Crystal; Space group; Case; Theory; Result
AgCuZrTe3; C2/m; electrons; HSE06+SOC; "600 K Seebeck coefficient when doped to 1e+18 carriers per cubic centimeter -426 uV/K; 600 K Seebeck coefficient when doped to 1e+19 carriers per cubic centimeter -428 uV/K; 600 K Seebeck coefficient when doped to 1e+20 carriers per cubic centimeter -231 uV/K; 600 K Seebeck coefficient when doped to 1e+21 carriers per cubic centimeter -56 uV/K"
CaHgSn; P63mc; -; r²SCAN; "shear modulus μ 30.4 GPa; modulus of elasticity in tension 75.8 GPa; Poisson ratio (ν) 0.25; ρ 7.55 g/cc; hydrostatic bulk modulus 48.6 GPa; Ranganathan–Ostoja-Starzewski anisotropy index 0.28"
Y-Mg-Ni compound YMgNi; P-62m; -; r²SCAN; formation energy -0.26 eV atom⁻¹
Au₂ZnGeS₄; I-42m; -; r²SCANh; calculated minimum vertical band gap 0.670 eV